Calculations on Mg7Bi2 in P-31m, #162 with DFT-PBEsol yield a calculated band-gap energy of 0.00 eV.